First-principles data

Compound	Symmetry	Theory	Result
orthorhombic CeRhSi2	Cmcm	r²SCAN	largest site-resolved magnetic moment 0.77 μB; net magnetization 0.00 T; unsigned degree of spin polarisation at E_F 0.00 %; FM stabilisation energy against the most favourable competing order -5 meV per magnetic atom
monoclinic NiRh2Te4	C2/m	PBEsol+DMFT at 600 K with a fixed double counting, paramagnetic	gap in the paramagnetic DMFT spectral function 0.0 eV; m*/m_DFT from DMFT 1.34; linear specific-heat coefficient γ (DMFT, per f.u.) 10.7 mJ/(mol K²); largest single-axis instantaneous local moment from dynamical mean-field theory 1.14 μB; largest long-lived local moment along one axis in paramagnetic DMFT 0.21 μB